DFT results

compound	space group	theory	result
CaLa2YBi4	P2/m	r2SCAN+rVV10	unit-cell volume 274.9 Å³; number of atoms in the cell 8; volume per atom 34.36 Å³
Sn2PbSi	P-4m2	PBEsol	unit-cell volume (Z = 1) 128.0 Å³; volume per atom 32.01 Å³
Li2BC9	Amm2	r²SCAN	unit-cell volume (24 atoms) 204.7 Å³
PbMgYTaO6	F-43m	HSE06	unit-cell volume 493.0 Å³; number of atoms in the cell 40; volume per atom 12.32 Å³
Y4Al2O9	P21/c	MACE-MPA-0+D3(BJ) (machine-learned potential)	unit-cell volume 823.6 Å³; number of atoms in the cell 60
NaLi2Rh3O6	C2/m	PBEsol	unit-cell volume (Z = 2) 236.2 Å³
α-iron tetraphosphide	-	AM05	unit-cell volume 418.8 Å³; number of formula units Z 6; volume per atom 13.96 Å³
Li2MgPb	P63/mmc	PET-MAD-S 1.6 (machine-learned potential)	unit-cell volume 180.9 Å³; number of formula units Z 2
Ba4RhGa3	Pmm2	r²SCAN	unit-cell volume (Z = 1) 270.0 Å³; volume per atom 33.75 Å³
AlSi6	C2/c	r²SCAN	unit-cell volume 2783 Å³; number of formula units Z 20
Ni5CuZnGa2As	R3m	r2SCAN+rVV10	unit-cell volume (hexagonal axes) 347.7 Å³; number of formula units Z 3; volume per atom 11.59 Å³
MgAg2GeSe4	P1	PBEsol	unit-cell volume (16 atoms) 404.6 Å³
Ta5VRhSb	Pmm2	r2SCAN+rVV10	unit-cell volume 136.8 Å³; number of atoms in the cell 8
Ti2V4Si3C3	C2/c	r²SCAN	unit-cell volume (48 atoms) 559.2 Å³
Cu16GeB16Se15S16	P1	r2SCANh	unit-cell volume 986.2 Å³; number of formula units Z 1
LiZrNiIn	P4/nmm	PBEsol	unit-cell volume 131.9 Å³; number of atoms in the cell 8
ZrSi2O6	C222	PET-OMat-S+D3(BJ) (machine-learned potential)	unit-cell volume 309.8 Å³; number of formula units Z 2
AgCuMgSiSe4	I-4	HSE06	unit-cell volume (16 atoms) 378.8 Å³
Hf2CoSb	P21/m	HSE06	unit-cell volume 154.0 Å³; number of atoms in the cell 8; volume per atom 19.25 Å³
Ti6SnTe2	P-62m	PET-OMat-S (machine-learned potential)	unit-cell volume (Z = 1) 171.1 Å³; volume per atom 19.01 Å³
CdInGaSe4	P222	PBEsol+D3(BJ)	unit-cell volume (7 atoms) 179.4 Å³
TaNbN2	Pc	SevenNet-0 (machine-learned potential)	unit-cell volume 88.23 Å³; number of atoms in the cell 8
Al5Ga3P4As4	Cm	PET-MAD-S 1.6 (machine-learned potential)	unit-cell volume 706.7 Å³; number of formula units Z 2
KNa3Pt2H4	P-4m2	PBEsol	unit-cell volume 183.5 Å³; number of atoms in the cell 10; volume per atom 18.35 Å³